DFT results

At the DFT-PBE level, Cr2PtAu (space group Cmmm) shows a cell volume (8 atoms) of 120.7 Å³ and a volume per atom of 15.09 Å³.
At the r2SCANh level, InAl15C8S8 (space group C2) shows a cell volume (64 atoms) of 988.2 Å³.
At the DFT (LDA) level, SnMgO2 (space group P4mm) shows a cell volume V of 66.55 Å³, a number of atoms in the cell of 4 and a volume per atom of 16.64 Å³.
At the DFT-r2SCAN level, K2H6GeO6 (space group R-3) shows a volume of the unit cell (hexagonal axes, Z = 3) of 436.3 Å³ and a volume per atom of 9.696 Å³.
According to DFT-r2SCAN, Sr2NiOsO6 (space group Fm-3m) has a unit cell volume (Z = 4) of 483.2 Å³.
According to PET-OMat-S+D3(BJ) (machine-learned potential), Ga2Te5 (space group Cmc2_1) has a conventional cell volume (Z = 4) of 866.9 Å³ and a volume per atom of 30.96 Å³.
According to DFT-PBEsol, CaCu5-type LaCu5 (space group P6/mmm) has a unit cell volume (Z = 1) of 91.20 Å³ and a volume per atom of 15.20 Å³.
According to DFT-r2SCAN, Pt5Sn (space group P-62m) has a conventional cell volume of 95.98 Å³, a number of formula units Z of 1 and a volume per atom of 16.00 Å³.
According to HSE06+D3, C6H4BClF3PO2 (space group C2/c) has a cell volume V of 1990 Å³ and a number of atoms in the cell of 144.
According to PW91, LiBiCr4O8 (space group Imm2) has a cell volume V of 325.2 Å³ and a number of atoms in the cell of 28.
At the DFT-r2SCAN level, Al4Zr2C5 (space group R-3m) shows a cell volume V (hexagonal axes, Z = 3) of 396.3 Å³.
According to PET-OMAD-S (machine-learned potential), In2AsP (space group P-4m2) has a unit cell volume of 107.1 Å³ and a number of formula units Z of 1.
At the r2SCAN+U level, Ca2MnInO5 (space group P21) shows a volume of the unit cell (Z = 2) of 225.9 Å³ and a volume per atom of 12.55 Å³.
According to DFT-HSE06, NaFeO6Cl (space group P312) has a volume of the conventional unit cell (Z = 1) of 97.67 Å³ and a volume per atom of 10.85 Å³.
According to DFT-PBEsol, MgBeZn2Se4 (space group Fmm2) has a cell volume (32 atoms) of 695.1 Å³ and a volume per atom of 21.72 Å³.
At the DFT (LDA) level, ZrRuCoGe (space group F-43m) shows a cell volume of 223.2 Å³ and a number of formula units Z of 4.